DFT results

| compound | space group | method | result |
|---|---|---|---|
| B2 RhGa | Pm-3m | r2SCAN | stiffness coefficient c11 307 GPa; stiffness coefficient c12 162 GPa; stiffness coefficient c44 80.3 GPa |
| Ge2 La6 Sb1 Te3 | C2/m | r2SCAN+rVV10 | stiffness coefficient c44 60.9 GPa; stiffness coefficient c55 28.8 GPa; stiffness coefficient c66 23.7 GPa; stiffness coefficient c15 17.4 GPa; stiffness coefficient c25 -8.7 GPa; stiffness coefficient c35 -6.5 GPa |
| O48 Ru15 Sr16 | P-1 | r2SCAN | stiffness coefficient c45 1.8 GPa; stiffness coefficient c46 -1.0 GPa; stiffness coefficient c56 0.7 GPa |
| BaY₂F₈ (BYF) | C2/m | r2SCAN | stiffness coefficient c11 187 GPa; stiffness coefficient c12 46.4 GPa; stiffness coefficient c13 47.1 GPa; stiffness coefficient c22 176 GPa; stiffness coefficient c23 56.5 GPa; stiffness coefficient c33 154 GPa |
| Hf1 N4 Sc2 Ta1 | P2/m | r2SCAN | stiffness coefficient c46 29.7 GPa |
| Co2 In1 Nb2 Sb1 | I-42d | r2SCAN | stiffness coefficient c11 313 GPa; stiffness coefficient c12 93.7 GPa; stiffness coefficient c13 94.8 GPa; stiffness coefficient c33 312 GPa; stiffness coefficient c44 68.5 GPa; stiffness coefficient c66 69.0 GPa |
| Fe4 Ti5 W1 | P4/mmm | r2SCAN | stiffness coefficient c11 356 GPa; stiffness coefficient c12 130 GPa; stiffness coefficient c13 132 GPa; stiffness coefficient c33 339 GPa; stiffness coefficient c44 89.1 GPa; stiffness coefficient c66 79.2 GPa |
| Ag3 Mg4 Mo6 O24 | P-1 | r2SCAN | stiffness coefficient c24 -8.9 GPa; stiffness coefficient c25 -1.0 GPa; stiffness coefficient c26 -9.0 GPa; stiffness coefficient c34 -6.3 GPa; stiffness coefficient c35 1.9 GPa; stiffness coefficient c36 -3.6 GPa |